Calculated properties

## tetragonal Ba2Bi4CaPd3 (P-4m2, No. 115)
r²SCAN+rVV10 results
Ba 5p PDOS per atom integrated over occupied states: 6.0
occupied Ba 5p band center relative to the Fermi level: -13.74 eV
Pd 4d PDOS per atom integrated over occupied states: 9.4
occupied Pd 4d band center relative to the Fermi level: -2.71 eV
Bi 6s PDOS per atom integrated over occupied states: 1.8
occupied Bi 6s band center relative to the Fermi level: -10.84 eV

## cubic Fe4MoTa (F-43m, No. 216)
DFT (r2SCAN) results
Ta 5d PDOS per atom integrated over occupied states: 4.0
occupied Ta 5d band center relative to the Fermi level: -2.52 eV
Mo 4d PDOS per atom integrated over occupied states: 5.4
occupied Mo 4d band center relative to the Fermi level: -2.26 eV
Fe 3d PDOS per atom integrated over occupied states: 6.7
occupied Fe 3d band center relative to the Fermi level: -2.73 eV

## Ce5Tl3 (I4/mcm)
DFT (r2SCAN) results
Tl 6p PDOS per atom integrated over occupied states: 2.2
occupied Tl 6p band center relative to the Fermi level: -1.18 eV

## monoclinic BiK2Se4Sm (P2/m, No. 10)
r²SCAN+rVV10 results
Se 4p PDOS per atom integrated over occupied states: 4.9
VBM-referenced center of mass of the occupied Se 4p partial DOS: -1.42 eV

## monoclinic Bi2Cs4O5 (Cm, No. 8)
r²SCAN+rVV10 results
O 2p PDOS per atom integrated over occupied states: 5.1
VBM-referenced center of mass of the occupied O 2p partial DOS: -1.19 eV

## trigonal BiNa3 (P-3c1, No. 165)
r²SCAN+rVV10 results
Bi 6s PDOS per atom integrated over occupied states: 1.8
VBM-referenced center of mass of the occupied Bi 6s partial DOS: -9.61 eV
Bi 6p PDOS per atom integrated over occupied states: 4.7
VBM-referenced center of mass of the occupied Bi 6p partial DOS: -0.98 eV

## triclinic NbO24P6V3 (P1, No. 1)
r²SCAN+U results
Nb 4d PDOS per atom integrated over occupied states: 2.5
VBM-referenced center of mass of the occupied Nb 4d partial DOS: -5.75 eV
V 3d PDOS per atom integrated over occupied states: 2.9
VBM-referenced center of mass of the occupied V 3d partial DOS: -4.41 eV
P 3p PDOS per atom integrated over occupied states: 1.0
VBM-referenced center of mass of the occupied P 3p partial DOS: -6.28 eV

## Fr3AmF8 (I4/mmm)
DFT (r2SCAN) results
Am 6d PDOS per atom integrated over occupied states: 1.1
VBM-referenced center of mass of the occupied Am 6d partial DOS: -3.15 eV
Am 5f PDOS per atom integrated over occupied states: 5.5
VBM-referenced center of mass of the occupied Am 5f partial DOS: -1.71 eV
F 2p PDOS per atom integrated over occupied states: 5.5
VBM-referenced center of mass of the occupied F 2p partial DOS: -1.91 eV